Computed values

- zinc-blende ZnTe (110) grown on chalcopyrite CuAlTe2 (110): r2SCAN+rVV10 (remark: this method missed its lab check) CBM of the film relative to the substrate -0.37 eV
- V3SiC2 in P63/mmc: DFT (r2SCAN) majority-minus-minority spin polarisation of the current 0.00 %, ħω_p (minimum over directions) 2.72 eV, maximum plasma frequency over all directions 4.80 eV, bulk resistivity times mean free path, ρ0λ 10.4 10⁻¹⁶ Ω m², ρ × λ (best axis) 8.4 10⁻¹⁶ Ω m², resistivity × electron MFP, worst axis 19.1 10⁻¹⁶ Ω m²
- TiFePt2 in Fmmm: DFT (r2SCAN) DOS near EF (about ±0.4 eV) 0.530 states/eV per atom, spin polarization around the Fermi energy -29.99 %, maximum site-projected spin moment 3.048 μ_B
- largely disordered CuNb gate electrode on HfO2, interfacial oxygen 2 nm⁻²: DFT (r2SCAN) (remark: a learned potential made the glass; this method failed its lab check) Φm,eff 4.092 eV
- Ba4CaIr3O12 in C2/m: DFT (r2SCAN) Ba 5d projected DOS at the Fermi level (states/eV per Ba atom) 0.087, Ca 3d projected DOS at the Fermi level (states/eV per Ca atom) 0.11, Ir 5d projected DOS at the Fermi level (states/eV per Ir atom) 1.27, O 2p projected DOS at the Fermi level (states/eV per O atom) 0.25
- Ca5In2Pb13 in P4/m, No. 83, (131) surface plane: DFT (r2SCAN) γ_surf 0.47 J m⁻²
- CsLuCdTe3 in Cmcm, (011) surface, ending in Cd over Te: r2SCAN+rVV10 tensile surface stress τ averaged over in-plane directions 0.2 N/m
- Y8C3NS4 in R-3m, No. 166, tellurium-for-sulfur substitution (site 2 of 2), 1 in 8: r2SCAN+rVV10+SOC DOS near EF (about ±0.4 eV) 0.149 states/eV per atom
- monolayer SnSe2 on a Sb (0001) electrode: r2SCAN+rVV10 unrelaxed work of adhesion 0.277 J m⁻², interlayer spacing at the contact 3.25 Å, WF of the contact 4.35 eV, vacuum level with the sheet relative to that without it 0.830 eV
- Ba4CaZr5O15 in P4/mmm, No. 123: DFT (r2SCAN) Vzz(Ca) -0.142 ×10²¹ V/m², asymmetry parameter η of the Ca EFG tensor 0.00, magnitude of the Ca quadrupole coupling constant 0.140 MHz, highest-frequency Ca NQR line 0.030 MHz
- CsRb2ScP2O8 in P-3m1: r2SCAN+D3(BJ)-ATM cell volume per atom 15.3 Å³ per atom
- RbCu2SnCl8 in P-1: r2SCAN+rVV10 magnitude of ms(Cu) with SOC 0.34 μ_B